r²SCAN shifted to the HSE06 gap run on monoclinic ZrLi2K2Se4 [C2/m, No. 12] finished: calculated onset energy in excess of the band gap Eg = 0.09 eV, direct absorption edge (α = 10 μm⁻¹) = 2.92 eV, absorption coefficient at 589 nm from direct transitions = 6.2 per μm, ideal solar cell efficiency for a 0.5 μm thick absorber with direct absorption only = 26.2 %
r²SCAN+rVV10 run on monoclinic Rb4AsH [C2/c, No. 15] finished: hydrogen 1s occupation number per atom = 1.6, band center ε_1s − E_VBM of occupied H states = -2.43 eV
r²SCAN+rVV10 run on monoclinic NbK2Br4F2 [C2/m, No. 12] finished: Vzz(K) = -0.27 ×10²¹ V/m², asymmetry parameter of the electric field gradient at K = 0.39, K quadrupolar coupling constant CQ (absolute value) = 0.399 MHz, highest NQR transition frequency for K = 0.205 MHz, Vzz(Nb) = -6.50 ×10²¹ V/m², asymmetry parameter of the electric field gradient at Nb = 0.06
r²SCAN+rVV10 run on monoclinic RuFeSb6 [C2/m, No. 12] finished: distance between the nearest ruthenium and antimony atoms = 2.60 angstrom, distance between the nearest iron and antimony atoms = 2.62 angstrom